DFT-r2SCAN gives ScHfNb2C4 [#160] a unit cell volume (hexagonal axes, 24 atoms) of 284.4 Å³ and a volume per atom of 11.85 Å³.
DFT-PBEsol gives MgAl2SnAs4 [#121] a unit cell volume of 400.1 Å³, a number of atoms in the cell of 16 and a volume per atom of 25.00 Å³.
PET-OMat-S+D3(BJ) (machine-learned potential) gives chalcopyrite zinc germanium diphosphide a unit cell volume of 315.6 Å³ and a number of atoms in the cell of 16.
DFT-PBEsol predicts that CuGaW2O8 [#3] has a unit cell volume of 127.9 Å³ and a number of formula units Z of 1.
DFT-r2SCAN predicts that Sc2SnSb [#63] has a unit cell volume of 394.7 Å³ and a number of formula units Z of 4.
DFT-PBEsol predicts that SnGe4Se2Te3 [Cm] has a unit cell volume of 504.5 Å³, a number of formula units Z of 2 and a volume per atom of 25.23 Å³.
PET-OMAD-S (machine-learned potential) predicts that CV2 [#60] has a unit cell volume (Z = 4) of 127.3 Å³ and a volume per atom of 10.61 Å³.
DFT-r2SCAN predicts that Ti12Zn3Ga [P4/mmm] has a unit cell volume (Z = 1) of 258.4 Å³ and a volume per atom of 16.15 Å³.
r2SCAN+U predicts that La3Fe4CmO12 [Pm] has a unit cell volume (20 atoms) of 242.8 Å³.
r2SCAN+rVV10 gives TlAsTe2 [#109] a unit cell volume of 983.7 Å³ and a number of atoms in the cell of 32.
HISS+SOC predicts that Ra3SrO4 [#65] has a unit cell volume (16 atoms) of 343.6 Å³ and a volume per atom of 21.47 Å³.
DFT (LDA) predicts that YHOSe [#11] has a unit cell volume (Z = 2) of 125.2 Å³.
SCAN+rVV10 predicts that PbCa3O4 [#221] has a unit cell volume (8 atoms) of 118.8 Å³.
MACE-MPA-0 (machine-learned potential) predicts that Sr2CaAu2 [#127] has a unit cell volume (10 atoms) of 314.3 Å³.
DFT-r2SCAN gives BaLaAu2As2 [#164] a unit cell volume of 154.7 Å³, a number of formula units Z of 1 and a volume per atom of 25.78 Å³.
DFT-PBEsol predicts that Cu3InO6 [#65] has a unit cell volume (20 atoms) of 207.7 Å³.